DFT results

When BiZr2NbO8(0 0 1) surface (P-1, no. 2) (slab: large) is calculated with the study of adsorption in HSE06+D4 (starting from r²SCAN+rVV10's structures), the ΔE_ads(CO) at the HSE06-D4 level is -0.32 eV.